1. Ba6Te2Se3S (C2/m), evaluated at temperature T = 600 K: r²SCAN+rVV10 third-order force as a percentage of the second-order force for classical thermal displacements 27, four-phonon share of heat-carrying phonon scattering in per cent 16, 100 × κ_C/(κ_P + κ_C) 15
2. Cs3Al2F9 (P63/mmc), at 300 K: r2SCAN third-order force as a percentage of the second-order force for classical thermal displacements 19, four-phonon share of heat-carrying phonon scattering in per cent 15, 100 × κ_C/(κ_P + κ_C) 22
3. RbNd2CuS4 (Cmcm), evaluated at temperature T = 300 K: r2SCAN third-order force as a percentage of the second-order force for classical thermal displacements 21, four-phonon share of heat-carrying phonon scattering in per cent 14, 100 × κ_C/(κ_P + κ_C) 7
4. ordered Ba0.5Sr0.5As2 (Pm), evaluated at temperature T = 300 K: r²SCAN+rVV10 third-order force as a percentage of the second-order force for classical thermal displacements 21, four-phonon share of heat-carrying phonon scattering in per cent 6, 100 × κ_C/(κ_P + κ_C) 3
5. rocksalt sodium fluoride (Fm-3m), evaluated at temperature T = 300 K: r2SCAN third-order force as a percentage of the second-order force for classical thermal displacements 25, four-phonon share of heat-carrying phonon scattering in per cent 33, 100 × κ_C/(κ_P + κ_C) 1
6. Mg4B2S6O25 (P-3), at 600 K: r2SCAN third-order force as a percentage of the second-order force for classical thermal displacements 18
7. CuSc5Se8 (F-43m), evaluated at temperature T = 300 K: r2SCAN third-order force as a percentage of the second-order force for classical thermal displacements 21, four-phonon share of heat-carrying phonon scattering in per cent 8, 100 × κ_C/(κ_P + κ_C) 6
8. γ-manganese tetraphosphide, evaluated at temperature T = 600 K: r2SCAN third-order force as a percentage of the second-order force for classical thermal displacements 17, four-phonon share of heat-carrying phonon scattering in per cent 5, 100 × κ_C/(κ_P + κ_C) 2
9. potassium hexahydroxoplumbate(IV) (R-3), evaluated at temperature T = 300 K: r2SCAN third-order force as a percentage of the second-order force for classical thermal displacements 22
10. ullmannite-type IrSbSe, evaluated at temperature T = 300 K: r2SCAN third-order force as a percentage of the second-order force for classical thermal displacements 12, four-phonon share of heat-carrying phonon scattering in per cent 2, 100 × κ_C/(κ_P + κ_C) 0.00
11. MgPSeS2 (C2/m), evaluated at temperature T = 600 K: r²SCAN+rVV10 third-order force as a percentage of the second-order force for classical thermal displacements 22, four-phonon share of heat-carrying phonon scattering in per cent 11, 100 × κ_C/(κ_P + κ_C) 6
12. cesium cobalt trichloride (P6_3/mmc), evaluated at temperature T = 300 K: r²SCAN+U+rVV10 third-order force as a percentage of the second-order force for classical thermal displacements 27, four-phonon share of heat-carrying phonon scattering in per cent 15, 100 × κ_C/(κ_P + κ_C) 9
13. TbAgTe2 (P-42_1m), evaluated at temperature T = 300 K: r²SCAN+rVV10 third-order force as a percentage of the second-order force for classical thermal displacements 23, four-phonon share of heat-carrying phonon scattering in per cent 12, 100 × κ_C/(κ_P + κ_C) 13
14. ordered GaAs0.875P0.125 (F-43m), evaluated at temperature T = 600 K: r2SCAN third-order force as a percentage of the second-order force for classical thermal displacements 22, four-phonon share of heat-carrying phonon scattering in per cent 15
15. Mg3IrO6 (R-3), evaluated at temperature T = 300 K: r2SCAN third-order force as a percentage of the second-order force for classical thermal displacements 16, four-phonon share of heat-carrying phonon scattering in per cent 5, 100 × κ_C/(κ_P + κ_C) 11
16. hexagonal gallium telluride (P6_3/mmc), evaluated at temperature T = 600 K: r²SCAN+rVV10 third-order force as a percentage of the second-order force for classical thermal displacements 25, four-phonon share of heat-carrying phonon scattering in per cent 23, 100 × κ_C/(κ_P + κ_C) 1
17. Pb3TiO5 (P21), at 300 K: r2SCAN third-order force as a percentage of the second-order force for classical thermal displacements 17, four-phonon share of heat-carrying phonon scattering in per cent 15, 100 × κ_C/(κ_P + κ_C) 28
18. Zn5Al2S8 (I-4m2), at 600 K: r2SCAN third-order force as a percentage of the second-order force for classical thermal displacements 26, four-phonon share of heat-carrying phonon scattering in per cent 15, 100 × κ_C/(κ_P + κ_C) 4
19. silicon disulfide (P2_1/c), evaluated at temperature T = 300 K: r²SCAN+rVV10 third-order force as a percentage of the second-order force for classical thermal displacements 15, four-phonon share of heat-carrying phonon scattering in per cent 10, 100 × κ_C/(κ_P + κ_C) 2
20. Mn2CrO4 (C2/c), evaluated at temperature T = 600 K: r²SCAN+U third-order force as a percentage of the second-order force for classical thermal displacements 23, four-phonon share of heat-carrying phonon scattering in per cent 7, 100 × κ_C/(κ_P + κ_C) 7
21. MgZn2As2 (P-3m1), evaluated at temperature T = 300 K: r2SCAN third-order force as a percentage of the second-order force for classical thermal displacements 26, four-phonon share of heat-carrying phonon scattering in per cent 11, 100 × κ_C/(κ_P + κ_C) 12
22. D019 Mn3Ga (P6_3/mmc), evaluated at temperature T = 600 K: r2SCAN third-order force as a percentage of the second-order force for classical thermal displacements 24, four-phonon share of heat-carrying phonon scattering in per cent 23, 100 × κ_C/(κ_P + κ_C) 9
23. AgPd2(PO4)2 (Fddd), evaluated at temperature T = 600 K: r2SCAN third-order force as a percentage of the second-order force for classical thermal displacements 20, four-phonon share of heat-carrying phonon scattering in per cent 22, 100 × κ_C/(κ_P + κ_C) 21
24. Cu2ZnIn2S5 (Cm), at 300 K: r2SCAN third-order force as a percentage of the second-order force for classical thermal displacements 22, four-phonon share of heat-carrying phonon scattering in per cent 19, 100 × κ_C/(κ_P + κ_C) 2